1. Sc2ZnB2 (Cmmm): r²SCAN real relative permittivity (n² − k²) at 633 nm 4.4, ε″(633 nm) 7.9
2. TmNiGa2 (Cmcm): r²SCAN per-atom electron population of the occupied Ga(4p) states 2.3, occupied Ga 4p band centre relative to E$_{F}$ -3.08 eV
3. La$_{2}$FeAl$_{3}$ (P6$_{3}$/mmc): r²SCAN partial DOS of La 5d states at E$_{F}$ per eV and La atom 0.78, partial DOS of La 4f states at E$_{F}$ per eV and La atom 0.11, partial DOS of Fe 3d states at E$_{F}$ per eV and Fe atom 0.93, partial DOS of Al 3p states at E$_{F}$ per eV and Al atom 0.27
4. Sr$_{3}$CuZn$_{2}$ (Pnma): r²SCAN electric field gradient (EFG) V$_{zz}$ at copper nuclei 3.42 ×10²¹ V/m², copper electric field gradient (EFG) asymmetry parameter 0.06, magnitude of e²qQ/h at the Cu site 18.2 MHz, Cu NQR frequency ν$_{NQR}$ (highest line) 9.11 MHz
5. Ag$_{2}$ZnSnTe$_{3}$Se (Cm): Boltzmann equation in r2SCAN+rVV10 (remark: without scattering by electrons) κ$_{L}$,max/κ$_{L}$,min at 300 K (r2SCAN, BTE) 1.47, lowest directional κ$_{L}$ at 300 K (r2SCAN, phonon BTE) 0.88 W/m-K, Tr(κ$_{L}$)/3 at 300 K from DFT (r2SCAN) and the Boltzmann transport equation 1.11 W/m-K
6. MoNi$_{3}$ (Pmmn): r²SCAN dν/dP of the highest-wavenumber mode 2.5 cm-1/GPa, Grüneisen parameter of the highest-frequency mode 2.33, lowest mode gamma of vibrations at 50 cm-1 or higher 1.4, bulk modulus 255 GPa
7. Y$_{8}$C$_{3}$N (01$\bar{1}$2) (R$\bar{3}$m): r²SCAN surface formation energy 1.00 J/m2
8. Y$_{2}$Ni$_{9}$In (Cmmm): r²SCAN mean-field estimate of the ordering temperature 144 K, T$_{CW}$ 138 K, magnon bandwidth W 448 meV
9. CaMnO$_{3}$ (P6$_{3}$22): r2SCAN + spin-orbit coupling magnetocrystalline anisotropy coefficient -0.41 MJ/m³, MAE -0.16 meV per magnetic atom
10. Pd5TeSe12 (C2/m): r2SCAN+rVV10 mean Bader effective charge Q$_{B}$ of Pd 0.30 e, mean Bader effective charge Q$_{B}$ of Te 0.89 e, mean Bader effective charge Q$_{B}$ of Se -0.20 e
11. C13H20Br2N4Ni (P-1): r2SCAN+rVV10 shifted to the HSE06 gap direct absorption edge (α = 1 μm⁻¹) 3.91 eV, theoretical absorption edge offset above E$_{g}$ 0.38 eV, direct absorption edge (α = 10 μm⁻¹) 5.88 eV, direct optical absorption coefficient α at λ = 589 nm 0.00 per μm, limiting efficiency of a 0.5-micrometre-thick solar cell based on the direct absorption spectrum 0.2 %
12. Ca$_{2}$SnO$_{4}$ (Imma), Ca$_{\mathrm{Sn}}$: r2SCAN with HSE06 band edges (remark: further charges may be stable) photoluminescence linewidth at 300 K for recombination of a conduction-band electron with the defect in charge state -1 0.60 eV
13. Mn$_{2}$InPaO$_{6}$ (R3): r2SCAN+U shifted to the HSE06 gap real part of the refractive index at 589 nm with the electric field perpendicular to c 2.09, refractive index for 589 nm light polarised parallel to the c-axis 2.05
14. Y$_{3}$CS$_{2}$ (C2/m): r²SCAN elastic stiffness C11 204 GPa, elastic stiffness C12 51.1 GPa, elastic stiffness C13 63.2 GPa, elastic stiffness C22 205 GPa, elastic stiffness C23 62.3 GPa, elastic stiffness C33 182 GPa
15. CdNi$_{2}$TeO$_{6}$ (R3): r2SCAN+U Ni spin moment magnitude (with SOC) 1.68 Bohr magnetons
16. ZrSnO$_{3}$ (R$\bar{3}$), electron transport: HSE06 + spin-orbit coupling peak relaxation-time-normalized power factor at 300 K 33 ×10¹⁰ W/(m K² s), peak relaxation-time-normalized power factor at 600 K 52 ×10¹⁰ W/(m K² s), peak relaxation-time-normalized power factor at 900 K 67 ×10¹⁰ W/(m K² s)